DFT results

Calculations on Mo3Rh3Pt2 (Pmmm, #47) with r²SCAN yield a plasma frequency of 4.35 eV, a root-mean-square Fermi velocity of 3.65 ×10⁵ m/s, an interconnect figure of merit ρλ of 10.8 ×10⁻¹⁶ Ω m², a lowest plasma frequency ωp of 3.98 eV, a largest principal plasma frequency of 4.54 eV and a resistivity scaling figure of merit ρλ for the best axis of 10.1 ×10⁻¹⁶ Ω m².

Calculations on Nb2V4Co3N3 (C2/c, #15) with r²SCAN yield a plasma frequency of 2.04 eV, a root-mean-square Fermi velocity of 1.63 ×10⁵ m/s, an interconnect figure of merit ρλ of 20.5 ×10⁻¹⁶ Ω m², a lowest plasma frequency ωp of 1.73 eV, a largest principal plasma frequency of 2.20 eV and a resistivity scaling figure of merit ρλ for the best axis of 18.0 ×10⁻¹⁶ Ω m².

Calculations on Y2AgAl8 (P4/mmm, #123) with r²SCAN yield a plasma frequency of 4.71 eV, a root-mean-square Fermi velocity of 7.15 ×10⁵ m/s, an interconnect figure of merit ρλ of 17.2 ×10⁻¹⁶ Ω m², a lowest plasma frequency ωp of 3.19 eV, a largest principal plasma frequency of 5.30 eV and a resistivity scaling figure of merit ρλ for the best axis of 14.2 ×10⁻¹⁶ Ω m².

Calculations on La7Rh4Pd (Cm, #8) with r²SCAN yield a plasma frequency of 2.71 eV, a root-mean-square Fermi velocity of 3.38 ×10⁵ m/s, an interconnect figure of merit ρλ of 24.5 ×10⁻¹⁶ Ω m², a lowest plasma frequency ωp of 2.52 eV, a largest principal plasma frequency of 2.99 eV and a resistivity scaling figure of merit ρλ for the best axis of 20.1 ×10⁻¹⁶ Ω m².

With r²SCAN, we obtain for Ni6ZnAl3 (P2_1/m, #11) a plasma frequency of 4.18 eV, a root-mean-square Fermi velocity of 4.12 ×10⁵ m/s, an interconnect figure of merit ρλ of 12.2 ×10⁻¹⁶ Ω m², a lowest plasma frequency ωp of 2.96 eV, a largest principal plasma frequency of 5.21 eV and a resistivity scaling figure of merit ρλ for the best axis of 7.86 ×10⁻¹⁶ Ω m².

With r²SCAN, we obtain for Ca2Pt4CuP3 (P-4m2, #115) a plasma frequency of 4.24 eV, a root-mean-square Fermi velocity of 5.39 ×10⁵ m/s, an interconnect figure of merit ρλ of 15.1 ×10⁻¹⁶ Ω m², a lowest plasma frequency ωp of 3.15 eV, a largest principal plasma frequency of 4.69 eV and a resistivity scaling figure of merit ρλ for the best axis of 12.3 ×10⁻¹⁶ Ω m².

Calculations on SrLa2YIr (P4/mmm, #123) with r²SCAN yield a plasma frequency of 2.90 eV, a root-mean-square Fermi velocity of 3.59 ×10⁵ m/s, an interconnect figure of merit ρλ of 22.1 ×10⁻¹⁶ Ω m², a lowest plasma frequency ωp of 2.70 eV, a largest principal plasma frequency of 3.00 eV and a resistivity scaling figure of merit ρλ for the best axis of 21.4 ×10⁻¹⁶ Ω m².

Calculations on Co2Ni (Pnma, #62) with r²SCAN yield a plasma frequency of 6.46 eV, a root-mean-square Fermi velocity of 4.53 ×10⁵ m/s, an interconnect figure of merit ρλ of 7.64 ×10⁻¹⁶ Ω m², a lowest plasma frequency ωp of 6.35 eV, a largest principal plasma frequency of 6.64 eV and a resistivity scaling figure of merit ρλ for the best axis of 6.91 ×10⁻¹⁶ Ω m².

With r²SCAN, we obtain for Ba3InTc2O9 (P6_3/mmc, #194) a plasma frequency of 0.53 eV, a root-mean-square Fermi velocity of 0.65 ×10⁵ m/s, an interconnect figure of merit ρλ of 131 ×10⁻¹⁶ Ω m², a lowest plasma frequency ωp of 0.14 eV, a largest principal plasma frequency of 0.64 eV and a resistivity scaling figure of merit ρλ for the best axis of 91.9 ×10⁻¹⁶ Ω m².

With r²SCAN, we obtain for V2MoRh (P4/mmm, #123) a plasma frequency of 4.27 eV, a root-mean-square Fermi velocity of 3.28 ×10⁵ m/s, an interconnect figure of merit ρλ of 9.75 ×10⁻¹⁶ Ω m², a lowest plasma frequency ωp of 4.26 eV, a largest principal plasma frequency of 4.28 eV and a resistivity scaling figure of merit ρλ for the best axis of 9.61 ×10⁻¹⁶ Ω m².

With r²SCAN, we obtain for Pd3Au2Ga8 (Cmmm, #65) a plasma frequency of 5.62 eV, a root-mean-square Fermi velocity of 8.69 ×10⁵ m/s, an interconnect figure of merit ρλ of 14.2 ×10⁻¹⁶ Ω m², a lowest plasma frequency ωp of 5.04 eV, a largest principal plasma frequency of 6.06 eV and a resistivity scaling figure of merit ρλ for the best axis of 12.3 ×10⁻¹⁶ Ω m².

Calculations on Pd6PtCu5 (Cmmm, #65) with r²SCAN yield a plasma frequency of 4.69 eV, a root-mean-square Fermi velocity of 4.01 ×10⁵ m/s, an interconnect figure of merit ρλ of 10.4 ×10⁻¹⁶ Ω m², a lowest plasma frequency ωp of 4.15 eV, a largest principal plasma frequency of 4.99 eV and a resistivity scaling figure of merit ρλ for the best axis of 9.14 ×10⁻¹⁶ Ω m².

Calculations on Ba4Hg3In (I4/mmm) with r²SCAN yield a plasma frequency of 3.68 eV, a root-mean-square Fermi velocity of 5.38 ×10⁵ m/s, an interconnect figure of merit ρλ of 20.7 ×10⁻¹⁶ Ω m², a lowest plasma frequency ωp of 3.61 eV, a largest principal plasma frequency of 3.71 eV and a resistivity scaling figure of merit ρλ for the best axis of 20.1 ×10⁻¹⁶ Ω m².

Calculations on YbB6 (Pm-3m, #221) with r²SCAN yield a plasma frequency of 1.57 eV, a root-mean-square Fermi velocity of 2.14 ×10⁵ m/s and an interconnect figure of merit ρλ of 53.1 ×10⁻¹⁶ Ω m².

With r²SCAN, we obtain for Tb2Rh3Ge5 (Ibam) a plasma frequency of 2.66 eV, a root-mean-square Fermi velocity of 3.29 ×10⁵ m/s, an interconnect figure of merit ρλ of 25.6 ×10⁻¹⁶ Ω m², a lowest plasma frequency ωp of 2.36 eV, a largest principal plasma frequency of 2.90 eV and a resistivity scaling figure of merit ρλ for the best axis of 22.2 ×10⁻¹⁶ Ω m².

With r²SCAN, we obtain for Y3Rh (Pnma, #62) a plasma frequency of 1.90 eV, a root-mean-square Fermi velocity of 2.02 ×10⁵ m/s, an interconnect figure of merit ρλ of 30.4 ×10⁻¹⁶ Ω m², a lowest plasma frequency ωp of 1.85 eV, a largest principal plasma frequency of 2.00 eV and a resistivity scaling figure of merit ρλ for the best axis of 28.2 ×10⁻¹⁶ Ω m².